First-principles data

Ag2CdZrS4 (space group No. 121), -1.5% biaxial strain parallel to (100) | DD-r2SCANH | computed smallest direct gap 2.879 eV
B2AsP (space group No. 122), T = 300 K | DFT (r2SCAN) | lattice thermal conductivity (a) 260 W/(m K) | lattice thermal conductivity (b) 260 W/(m K) | lattice thermal conductivity (c) 260 W/(m K)
Cr2UTcO8 (space group No. 65) | r2SCAN+U | mean electron mass 5.40 m_e
Cs2Ag2NpSe4 (space group No. 12) | r2SCAN+rVV10 | mean electron mass 6.40 m_e
Ta4MnSi (space group No. 124) | DFT (r2SCAN) | elastic constant (C11) 336 GPa | elastic constant (C12) 167 GPa | elastic constant (C13) 124 GPa | elastic constant (C33) 367 GPa | elastic constant (C44) 124 GPa | elastic constant (C66) 118 GPa
Ac2SeF4 (space group No. 166) | DFT (r2SCAN) | electrons per atom (filled shells, F 2p) 5.4 | band centre from the valence band top (filled shells, F 2p) -4.68 eV
Y4MgS7 (space group Cm) | DFT (r2SCAN) | elastic constant (C46) 0.3 GPa
Mg4SnSi (space group No. 166), T = 600 K | DFT (r2SCAN) | lattice thermal conductivity 2.6 W/(m K) | isotopically pure lattice thermal conductivity 2.6 W/(m K) | lattice thermal conductivity in 100 nm grains 2.0 W/(m K) | lattice thermal diffusivity 1.5 mm²/s | isochoric heat capacity 1.73 MJ/(m³ K) | heat capacity weighted anharmonic linewidth percent of frequency 3.5
(0 0 1)-oriented Gd2CoGa4Ge2 surface (space group No. 139) | DFT (r2SCAN) | surface energy 0.9 J/m2
MgIn (space group No. 12) | DFT (r2SCAN) | field gradient Vzz (Mg) -0.23 ×10²¹ V/m² | field gradient's asymmetry (Mg) 0.54 | quadrupole coupling size (Mg) 1.10 MHz | highest NQR line (Mg) 0.313 MHz | field gradient Vzz (In) -9.46 ×10²¹ V/m² | field gradient's asymmetry (In) 0.16
Pb3TiO5 (space group No. 4) | DFT (r2SCAN) (remark: signs depend on the cell's orientation) | piezoelectric stress coefficient (e14) -0.05 C/m² | piezoelectric stress coefficient (e16) -0.14 C/m² | piezoelectric stress coefficient (e21) -0.07 C/m² | piezoelectric stress coefficient (e22) -0.19 C/m² | piezoelectric stress coefficient (e23) -0.01 C/m² | piezoelectric stress coefficient (e25) 0.06 C/m²
CsCu2PuCl8 (space group No. 164) | r2SCAN+rVV10 | sizes of spin moments (with spin-orbit coupling, Cu) 0.37 μB | sizes of spin moments (with spin-orbit coupling, Pu) 3.82 μB | net spin moment (with spin-orbit coupling) 2.86 μB per formula unit
NiAl4 (space group No. 166) | DFT (r2SCAN) | lowest optical phonon at the zone centre (negative if imaginary) 100.7 cm⁻¹
CsTlSnCl6 (space group No. 149) | r2SCAN+rVV10 | mean electron mass 2.60 m_e
BaCd2O3 (space group No. 164) | hybrid DFT (HSE06) | computed least direct gap 2.38 eV
Zn2GaAl3 (space group No. 12) | DFT (r2SCAN) | nearest neighbours (Zn–Al) 2.79 Å | nearest neighbours (Ga–Al) 2.80 Å
Ni2RhPt (space group No. 119) | DFT (r2SCAN) | resistivity times mean free path along worst axis 12.0 ×10⁻¹⁶ Ω m² | spin polarisation of current -9 %
largely disordered BeIr on amorphous HfO2 with 4.5 O/nm² between them | DFT (r2SCAN) (remark: a learned potential made the glass; this method failed its lab check) | effective work function 4.652 eV
C8H8ClIO (space group No. 14) | r2SCAN+rVV10 | mean Bader basin volume (C) 10.1 Å³ | mean Bader basin volume (H) 5.5 Å³ | mean Bader basin volume (O) 14.9 Å³ | mean Bader basin volume (I) 44.0 Å³ | mean Bader basin volume (Cl) 30.2 Å³
tetragonal TaAs (101) deposited on cubic LaPd3 (110) | r2SCAN+rVV10 | work of separation 3.06 J/m² | shortest distance across 2.46 Å | contact potential 0.43 eV
ZrSnO4 (space group No. 88) | r2SCAN+D3(BJ) | highest zone-centre vibration of the computed cell 730.1 cm⁻¹
YAG (Y3Al5O12) (space group No. 230), aluminum self-interstitial, at the allowed chemical potentials that minimize its formation energy | r2SCAN with HSE06 band edges (remark: further charges may be stable) | formation energy with Fermi level in mid gap 0.90 eV
CdBeSe2 (space group Pna21), interstitial H | hybrid DFT (HSE06) | transition level above valence band (+1/-1) 1.72 eV | transition level below conduction band (+1/-1) 1.09 eV
PdAuZn2 (space group No. 123) | DFT (r2SCAN) (remark: metallic, and in good metals electrons carry most of the heat) | bulk over shear modulus 6.45 | longitudinal sound speed 3.81 km/s | transverse sound speed 1.37 km/s | mean sound speed 1.55 km/s | Debye temperature 188 K | minimum lattice thermal conductivity 0.60 W/(m K)